r²SCAN gives substitutional arsenic on the yttrium site in amorphous Y–O (40 at.% Y and 60 at.% O) (averaged over sites, EF = E_VBM, chemical potentials from black As and hcp Y metal) (remark: the same calculation in HSE06 failed its lab check; a learned potential made the glass) a formation energy (charge +2) of 3.47 eV, a formation energy (charge +1) of 5.45 eV, a formation energy (charge 0) of 6.13 eV and a formation energy (charge -1) of 9.26 eV. HSE gives a nitrogen interstitial defect in amorphous La–Hf–O (18.2 at.% La, 18.2 at.% Hf and 63.6 at.% O) (averaged over sites, EF = E_VBM, relative to N2 molecules) (remark: this method failed its lab check; a learned potential made the glass) a formation energy (charge +1) of 0.88 eV, a formation energy (charge 0) of 3.28 eV, a formation energy (charge -1) of 5.78 eV, a formation energy (charge -2) of 9.06 eV and a formation energy (charge -3) of 11.46 eV.